First-principles data

Crystal  Space group  Case  Method  Remark  Result
Sc3RuZn2 intermetallic  P4/mmm, tetragonal  -  r²SCAN  -  partial DOS of Sc 3d states at EF per eV and Sc atom 0.73; partial DOS of Ru 4d states at EF per eV and Ru atom 0.23; partial DOS of Zn 3d states at EF per eV and Zn atom 0.016
Li5IrZn2 intermetallic  Pbam, orthorhombic  -  r²SCAN  -  computed energy band gap 0.0 eV
cesium calcium tin oxide Cs2CaSnO4  P2/m, monoclinic  -  HSE  -  computed smallest valence-to-conduction band gap at the same k-point 3.589 eV
C2H5Cu2N5O5S  P21/c, monoclinic  -  r2SCAN+rVV10  -  average electron effective mass 14.00 m₀
C18H54B2P2Si4  P-1, triclinic  -  r2SCAN+rVV10 shifted to the HSE06 gap  -  direct optical absorption onset E_onset at 1 μm⁻¹ 7.05 eV; computed offset of the absorption onset above the band gap 0.35 eV; direct optical absorption onset E_onset at 10 μm⁻¹ 7.27 eV; 589 nm absorption coefficient due to k-conserving transitions 0.00 per μm; maximum theoretical PV efficiency for a 0.5-micrometer-thick absorber (direct absorption only) 0.0 %
copper manganese tantalum oxide Cu3Mn2TaO6  C2/m, monoclinic  (010) facet  r²SCAN  -  E_vac − E_VBM 4.0 eV
amorphous Ta51La34Nb15 oxide  -  -  r2SCAN with HSE06's shift  a learned potential made the glass  computed Tauc band gap 4.589 eV; real part of the refractive index at 633 nm 2.101
barium platinum zinc antimonide Ba2Pt4ZnSb3  P-4m2, tetragonal  -  r²SCAN  -  density of states at the Fermi level with spin-orbit coupling 0.44 per eV per atom